Computed values

Within r2SCAN+rVV10, Ca2SnS (R-3m) is found to have a calculated bandgap of 0.0 eV.